Calculated properties

r2SCAN+rVV10 gives SrCa$_{2}$PuSe$_{4}$ (#10) a V/N of 27.0 Å³ per atom.